Calculated properties

crystal & symmetry & system & theory & remark & result \\
\hline
NbNi$_{2}$Al$_{8}$ & Immm & +4.5% biaxial strain in the (100) plane, other dimensions held & r2SCAN+rVV10 & doubtful: the average over energy may be far from the value at the Fermi level itself, and can even change the other way & average DOS within approximately ±0.4 eV of the Fermi level 0.305 states/eV per atom \\
BaRh$_{6}$Si$_{4}$ & P-6m2 & - & TM & - & average DOS within approximately ±0.4 eV of the Fermi level 0.365 states/eV per atom \\
PdNi$_{6}$Ag$_{3}$Sn$_{2}$ & P-3m1 & on the lattice of PdNi6Cu3Sn2 & vdW-DF & - & average DOS within approximately ±0.4 eV of the Fermi level 0.654 states/eV per atom \\
Pt$_{2}$Ni$_{9}$Ge & I4/mmm & I4/mmm order with 67% unlike pairs & r2SCAN+rVV10 & - & average DOS within approximately ±0.4 eV of the Fermi level 0.916 states/eV per atom; spin polarisation of the electronic states near the Fermi level -56.22 %; maximum site-projected spin moment 0.826 Bohr magnetons \\
Hf$_{7}$C$_{3}$ & R-3m & neutral hafnium vacancy defect (site 2 of 4), 30-atom cell & r2SCAN+SOC & - & average DOS within approximately ±0.4 eV of the Fermi level 0.620 states/eV per atom \\
VAg$_{8}$ & I4/mmm & spins alternating (101) planes & GGA-PBEsol & - & average DOS within approximately ±0.4 eV of the Fermi level 0.580 states/eV per atom; maximum site-projected spin moment 2.543 Bohr magnetons; energy difference E − E$_{FM}$ (reference initialized as FM) -50.04 meV per V atom \\
Cu$_{3}$Ge & Pm-3m & at 9 GPa & WC & doubtful: the average over energy may be far from the value at the Fermi level itself, and can even change the other way & average DOS within approximately ±0.4 eV of the Fermi level 0.287 states/eV per atom \\
SrAuAg & P-1 & - & LDA & - & average DOS within approximately ±0.4 eV of the Fermi level 0.356 states/eV per atom \\
paramontroseite VO$_{2}$ & - & +1% biaxial strain in the (001) plane & GGA-PBEsol & - & average DOS within approximately ±0.4 eV of the Fermi level 0.533 states/eV per atom; spin polarisation of the electronic states near the Fermi level 87.90 %; maximum site-projected spin moment 0.847 Bohr magnetons; total energy per atom referenced to zero strain 1.454 meV atom⁻¹; mean in-plane stress σ$_{∥}$ (positive = tensile) 2.092 GPa \\
IrPt$_{2}$Ni$_{3}$Al$_{6}$ & P4mm & neutral iridium-on-nickel antisite (next to 8 Al), 48-atom cell & r²SCAN & - & average DOS within approximately ±0.4 eV of the Fermi level 0.360 states/eV per atom \\
Nb$_{2}$WTiSi$_{4}$ & Pmm2 & substitutional tantalum on the tungsten site, 1 in 4 & HSE & doubtful: the cell isn't fully relaxed & average DOS within approximately ±0.4 eV of the Fermi level 0.349 states/eV per atom \\
Y$_{3}$ZnCd$_{2}$In$_{6}$ & C2/m & - & HSE & - & average DOS within approximately ±0.4 eV of the Fermi level 0.305 states/eV per atom; largest normal-mode wavenumber at the simulation cell's Brillouin-zone center 179.8 cm^-1; ΔE$_{mix}$ vs. P4/mmm YZnIn$_{2}$ and P4/mmm YCdIn$_{2}$ 2.686 meV atom⁻¹ \\
CuFeCoGe2 & P2/c & Au substituting for Cu, 1 in 6 & LDA & - & average DOS within approximately ±0.4 eV of the Fermi level 0.699 states/eV per atom \\
GaB$_{5}$N$_{3}$Sb$_{3}$ & Cm & - & r²SCAN & - & average DOS within approximately ±0.4 eV of the Fermi level 0.144 states/eV per atom \\
TaW5Mo3 & P-1 & neutral W-on-Mo antisite (site 4 of 4), 36-atom cell & HSE & - & average DOS within approximately ±0.4 eV of the Fermi level 0.337 states/eV per atom \\
C$_{10}$H$_{6}$As$_{4}$O$_{4}$ & Fmmm & - & MS-PBEl & - & average DOS within approximately ±0.4 eV of the Fermi level 0.056 states/eV per atom \\
Ni2Fe2CoPd2 & Pm & - & GGA-PBEsol & - & average DOS within approximately ±0.4 eV of the Fermi level 1.122 states/eV per atom; spin polarisation of the electronic states near the Fermi level -57.98 %; maximum site-projected spin moment 2.768 Bohr magnetons; ΔE$_{mix}$ vs. R3m Ni$_{2}$Fe$_{2}$Co$_{3}$ and R3m Ni$_{2}$Fe$_{2}$Pd$_{3}$ 23.37 meV atom⁻¹ \\
Y$_{4}$Sb$_{3}$S & Cmmm & neutral antimony vacancy defect (site 1 of 2), 32-atom cell & vdW-DF2 & - & average DOS within approximately ±0.4 eV of the Fermi level 0.389 states/eV per atom \\
HfMo$_{3}$Se$_{2}$Te$_{6}$ & P3m1 & - & BEEF-vdW & - & average DOS within approximately ±0.4 eV of the Fermi level 0.292 states/eV per atom \\
HfZr3Pd2 & P4mm & - & TM & - & average DOS within approximately ±0.4 eV of the Fermi level 0.722 states/eV per atom \\
BaSrMg$_{6}$Ag$_{4}$ & Pmmm & 1 + 1 superlattice & GGA-PBEsol & - & average DOS within approximately ±0.4 eV of the Fermi level 0.542 states/eV per atom \\
VCu$_{5}$Al$_{2}$ & Pmmm & neutral vanadium vacancy defect, 32-atom cell & HSE & - & average DOS within approximately ±0.4 eV of the Fermi level 0.221 states/eV per atom; spin polarisation of the electronic states near the Fermi level -4.45 %; net μ$_{spin}$ per cell 2.611 Bohr magnetons; maximum site-projected spin moment 2.442 Bohr magnetons \\
HfZrAg & I4mm & substitutional titanium on the zirconium site, 1 in 9 & HSEsol & - & average DOS within approximately ±0.4 eV of the Fermi level 0.370 states/eV per atom \\
HfTi$_{3}$Se$_{8}$ & C2/m & at 2 GPa & GGA-PBEsol & - & average DOS within approximately ±0.4 eV of the Fermi level 0.306 states/eV per atom \\